DFT results

Within DFT (PBE), monoclinic V2Cu2O7 (C2/m, No. 12) is found to have a unit cell volume of 343.7 Å³ and a number of formula units Z of 2.
Within DFT (PBEsol), tetragonal W2VZr (P4/mmm, No. 123) is found to have a volume of the unit cell (Z = 1) of 64.74 Å³.
Within r2SCAN meta-GGA, monoclinic Tm6BaGe7O24 (P21/m, No. 11) is found to have a unit cell volume of 1046 Å³, a number of formula units Z of 2 and a volume per atom of 13.76 Å³.
Within r²SCAN+rVV10, monoclinic La2GeTe4 (P21/m, No. 11) is found to have a unit cell volume (14 atoms) of 463.4 Å³.
CsCl-type LiAu (Pm-3m) was studied in RPBE, where its unit cell volume (Z = 1) equals 32.32 Å³.
monoclinic AlInO3 (C2/c, No. 15) was studied in r2SCAN meta-GGA, where its unit cell volume equals 469.6 Å³, its number of atoms in the cell equals 40 and its volume per atom equals 11.74 Å³.
Within DFT (PBEsol), monoclinic Sc2GeSiO7 (Cm, No. 8) is found to have a cell volume V of 263.1 Å³ and a number of formula units Z of 2.
Within r2SCAN meta-GGA, rhombohedral Cd3Ba2Ge (R-3m, No. 166) is found to have a conventional cell volume (hexagonal axes) of 512.6 Å³, a number of atoms in the cell of 18 and a volume per atom of 28.48 Å³.
Ba2TiRuO6 (Fm-3m) was studied in MACE-MPA-0 (machine-learned potential), where its unit cell volume (40 atoms) equals 529.7 Å³.
Within r2SCAN meta-GGA, Ta4RePt2 (I4/mmm) is found to have a volume of the unit cell (Z = 2) of 234.8 Å³.
Within r2SCAN meta-GGA, tetragonal OsTcZr2 (P4/mmm, No. 123) is found to have a volume of the conventional unit cell (Z = 1) of 70.12 Å³ and a volume per atom of 17.53 Å³.
Within r2SCAN meta-GGA, trigonal Ca2Ba2O2SeTe (P3m1, No. 156) is found to have a unit cell volume of 234.2 Å³ and a number of atoms in the cell of 8.
orthorhombic Al4CoCd (Pmma, No. 51) was studied in MACE-MPA-0 (machine-learned potential), where its volume of the conventional unit cell equals 197.8 Å³ and its number of atoms in the cell equals 12.
orthorhombic CuS (Cmcm) was studied in r2SCAN meta-GGA, where its conventional cell volume (Z = 12) equals 402.0 Å³.
trigonal ordered Ta0.5Nb0.5N (P321, No. 150) was studied in DFT (PBEsol), where its unit-cell volume equals 134.6 Å³ and its number of atoms in the cell equals 12.
Within r2SCAN meta-GGA, PbSi4 (Imm2) is found to have a unit-cell volume of 467.0 Å³, a number of formula units Z of 4 and a volume per atom of 23.35 Å³.
Within PET-OMat-S (machine-learned potential), monoclinic Mg2SiGeN4 (Pc, No. 7) is found to have a conventional cell volume of 183.3 Å³ and a number of formula units Z of 2.
tetragonal AuNaS2 (P-421m, No. 113) was studied in r2SCAN meta-GGA, where its unit cell volume (Z = 2) equals 178.2 Å³.
Within PBEsol+D3(BJ), orthorhombic GaInCdS4 (P222, No. 16) is found to have a cell volume of 158.0 Å³ and a number of formula units Z of 1.
monoclinic Mo2TiSi3Ge3 (C2, No. 5) was studied in PET-OMat-S (machine-learned potential), where its unit-cell volume (Z = 2) equals 263.0 Å³.
BN (Fmm2) was studied in GFN1-xTB (tight binding), where its cell volume equals 74.28 Å³, its number of atoms in the cell equals 8 and its volume per atom equals 9.286 Å³.
Within rev-vdW-DF2, monoclinic SnHf4S10 (C2/m, No. 12) is found to have a unit-cell volume (Z = 2) of 669.3 Å³ and a volume per atom of 22.31 Å³.
orthorhombic ordered Sc0.25Al0.75N (Amm2, No. 38) was studied in r2SCAN meta-GGA, where its unit cell volume equals 182.2 Å³ and its number of atoms in the cell equals 16.
Within DFT-LDA, cubic PbPdTi (F-43m, No. 216) is found to have a volume of the conventional unit cell of 234.2 Å³ and a number of atoms in the cell of 12.